Computed values

- MgNi2O4 (space group No. 141): GW (G0W0 from HSE06) abs(E_VBM↑ − E_VBM↓) 0.87 eV, quasiparticle weight at the valence band maximum 0.74, CBM quasiparticle weight Z 0.72
- CrTi2F9 (space group No. 5): GW (G0W0 from r2SCAN) abs(E_VBM↑ − E_VBM↓) 2.86 eV, magnitude of the conduction-band-edge exchange splitting 0.61 eV, quasiparticle weight at the valence band maximum 0.56, CBM quasiparticle weight Z 0.61